{"formula": "C38H32As2", "sg": "C2", "xc": "r²SCAN+rVV10", "VB1–VB2 splitting [eV]": 0.10}
{"formula": "Rb2CaPbBi2", "sg": "Ibam", "xc": "r²SCAN+rVV10", "zz component of the Rb electric-field-gradient tensor in its principal axis system [×10²¹ V/m²]": 1.01, "η of the EFG at Rb": 0.74, "magnitude of CQ(Rb) [MHz]": 3.27, "highest NQR transition frequency for Rb [MHz]": 1.78, "zz component of the Ca electric-field-gradient tensor in its principal axis system [×10²¹ V/m²]": -1.05, "η of the EFG at Ca": 0.36}